Calculated properties

cubic CaSn3Se4 in Pm-3m by rVV10 => volume of the conventional unit cell (Z = 1) 224.7 Å³
trigonal Zn4S3Te in P3m1 by DFT (r2SCAN) => conventional cell volume 173.4 Å³, number of formula units Z 1
cubic TiTc2Si in Fm-3m by DFT (r2SCAN) => cell volume V 219.5 Å³, number of atoms in the cell 16
SnGe3 in P63mc by DFT (r2SCAN) => volume of the conventional unit cell 206.7 Å³, number of formula units Z 2
tetragonal LaBeSbO in P4/nmm by MACE-MPA-0 (machine-learned potential) => unit-cell volume 158.3 Å³, number of atoms in the cell 8
tetragonal HfZr3P2 in I4mm by PET-OMAD-S (machine-learned potential) => cell volume V 213.5 Å³, number of formula units Z 2
HfZrSe4 in Pc by MACE-MPA-0 (machine-learned potential) => unit cell volume 278.8 Å³, number of formula units Z 2
orthorhombic MgAu3Al5 in Imm2 by DFT (r2SCAN) => volume of the conventional unit cell 333.9 Å³, number of atoms in the cell 18
triclinic C16H22Br6F2N2Pb in P-1 by HSE06+D3 => cell volume (Z = 1) 627.6 Å³
Ca2TiO4 in I4/mmm by hybrid DFT (HSE06) => cell volume (Z = 2) 173.2 Å³, volume per atom 12.37 Å³
monoclinic Rb4Pd3Ni3S8 in C2 by r2SCAN+rVV10 => cell volume V (Z = 2) 824.5 Å³, volume per atom 22.90 Å³
rhombohedral V12Cu3Ga5N4 in R3 by DFT (r2SCAN) => unit cell volume (hexagonal axes, Z = 3) 825.8 Å³
hexagonal SrAg2Al3 in P6/mmm by PET-OMAD-S (machine-learned potential) => unit cell volume 118.3 Å³, number of atoms in the cell 6
trigonal Co2AsO6 in P312 by DFT (r2SCAN) => cell volume V 83.25 Å³, number of atoms in the cell 9
orthorhombic Nb3VMo2Si4 in Amm2 by DFT (r2SCAN) => unit cell volume (20 atoms) 297.7 Å³
orthorhombic ScIn2Te4 in Imma by DFT (PBEsol) => volume of the unit cell (Z = 4) 916.5 Å³